Simulation summary

1. SrIn2Se2S2 (Cccm): r²SCAN+rVV10 theoretical band gap Eg 2.42 eV
2. ordered ScAs0.2P0.8 (I4/m): r²SCAN intensity reflection coefficient at 450 nm 40 %, intensity reflection coefficient at 550 nm 41 %, intensity reflection coefficient at 633 nm 42 %, intensity reflection coefficient at 650 nm 42 %
3. YFeSi (P4/nmm): r²SCAN relative volume expansion due to spin polarization 4.65 %, magnetic deformation proxy 3.91 %
4. ordered WSi0.75Ge0.25 (C2/m), on the lattice of Ti4Si3Ge: OFR2 (remark: doubtful: a control may not isolate what it is meant to, or may not be quite as described) average DOS within approximately ±0.2 eV of the Fermi level 0.718 states/eV per atom
5. beta′-lithium zirconium phosphate: r²SCAN electron DOS mass mde 12 mₑ, NC (300 K) 1e+21 cm^-3, energy separation to the next conduction band 0.00 eV, effective hole mass 9.3 mₑ, hole density-of-states effective mass 6.0 mₑ, valence band effective density of states Nv at 300 K 3.6e+20 cm^-3
6. Y4ZnS3 (I4/mmm): r²SCAN with the coupling to phonons linear specific heat coefficient γel (r2SCAN, incl. any SOC correction) 6.56 mJ/(mol K²)
7. Zr2NiAl8 (P4/mmm), Co substituting for Ni, 1 in 4: mBEEF average DOS within approximately ±0.4 eV of the Fermi level 0.357 states/eV per atom
8. amorphous silicon magnesium oxynitride (Mg/(Si+Mg) = 0.2, N/(N+O) = 0.16): r²SCAN+rVV10 (remark: a learned potential made the glass; this method failed its lab check; its conductivities tend to be low) thermal conductivity at 100 K from Allen-Feldman theory 0.469 W/m-K, thermal conductivity at 150 K from Allen-Feldman theory 0.682 W/m-K, thermal conductivity at 200 K from Allen-Feldman theory 0.832 W/m-K, thermal conductivity at 250 K from Allen-Feldman theory 0.941 W/m-K, thermal conductivity at 400 K from Allen-Feldman theory 1.13 W/m-K, thermal conductivity at 500 K from Allen-Feldman theory 1.20 W/m-K
9. CaAuGa2Al (Imm2): r²SCAN absorption cross section per particle volume (C_abs/V) for a small sphere immersed in water, 400 to 700 nm 12 μm²/μm³, absorption cross section per particle volume (C_abs/V) for a small sphere immersed in water, 700 to 1350 nm 6.4 μm²/μm³
10. La2Ir5Ga2 (R-3m): r²SCAN imaginary part of the interband dielectric function at 3 eV 12, imaginary part of the interband dielectric function at 5 eV 7.7
11. Zr2TeS3 (C2/m): HSE06+SOC intrinsic conductivity per unit relaxation time (σ/τ) at T = 300 K 0.0027 ×10¹⁸ per Ω m s, intrinsic conductivity per unit relaxation time (σ/τ) at T = 600 K 0.30 ×10¹⁸ per Ω m s, intrinsic conductivity per unit relaxation time (σ/τ) at T = 900 K 1.8 ×10¹⁸ per Ω m s
12. indium tantalate (Cmmm), free holes: HSE06+SOC Seebeck coefficient (1e+18 cm⁻³ doping, 300 K) 577 uV/K, Seebeck coefficient (1e+19 cm⁻³ doping, 300 K) 380 uV/K, Seebeck coefficient (1e+20 cm⁻³ doping, 300 K) 192 uV/K, Seebeck coefficient (1e+21 cm⁻³ doping, 300 K) 70 uV/K